Calculated properties

GW (G0W0@r2SCAN) gives distorted infinite-layer CaFeO$_{2}$ a theoretical smallest direct gap of 2.28 eV, a theoretical band gap including spin-orbit coupling of 2.16 eV, a renormalisation factor Z at the valence-band maximum of 0.65 and a Z(CBM) of 0.72.
r2SCAN gives Ca$_{2}$MnS$_{3}$ in Pnma a theoretical smallest direct gap of 2.14 eV.
HSE06 predicts that FrVS$_{2}$ in C2/c has a theoretical smallest direct gap of 1.76 eV, a theoretical band gap including spin-orbit coupling of 1.60 eV and a theoretical direct band gap with SOC of 1.76 eV.
HSE06 predicts that LaTiO$_{2}$N in I2$_{1}$2$_{1}$2$_{1}$ has a theoretical smallest direct gap of 2.32 eV and a theoretical band gap including spin-orbit coupling of 2.28 eV.
r2SCAN gives Sr$_{5}$CoP$_{4}$ in P2$_{1}$/m a theoretical smallest direct gap of 0.32 eV.
HSE06 predicts that Nd$_{2}$NI$_{3}$ in C2/m (remark: 4f levels left out) has a theoretical smallest direct gap of 2.14 eV, a theoretical band gap including spin-orbit coupling of 1.90 eV and a theoretical direct band gap with SOC of 1.95 eV.
GW (G0W0@r2SCAN) gives SiSeS in Ima2 a theoretical smallest direct gap of 4.48 eV, a renormalisation factor Z at the valence-band maximum of 0.78, a Z(CBM) of 0.81, a theoretical band gap including spin-orbit coupling of 4.20 eV and a theoretical direct band gap with SOC of 4.47 eV.
HSE06 gives Bi2Cd3OF10 in Pm a theoretical smallest direct gap of 3.98 eV.
HSE06 predicts that MgMn$_{2}$Fe$_{2}$(PO$_{4}$)$_{4}$ in P1 has a theoretical smallest direct gap of 0.94 eV.
HSE06 gives MnVF$_{5}$ in Immm a theoretical smallest direct gap of 3.67 eV.
HSE06 gives CsBrF$_{6}$ in R$\bar{3}$ a theoretical smallest direct gap of 5.26 eV.
PBE0 gives Bi$_{2}$I$_{4}$O$_{13}$ in P2$_{1}$2$_{1}$2$_{1}$ a theoretical smallest direct gap of 5.38 eV.